{"formula": "BiICl2", "sg": "C2/m", "xc": "r2SCAN+rVV10", "Bi-site Vzz [×10²¹ V/m²]": 13.4, "asymmetry parameter η of the Bi EFG tensor": 0.10, "absolute value of eQV_zz/h at the bismuth nucleus [MHz]": 137, "highest NQR transition frequency for Bi [MHz]": 22.8, "I-site Vzz [×10²¹ V/m²]": -39.4, "asymmetry parameter η of the I EFG tensor": 0.14}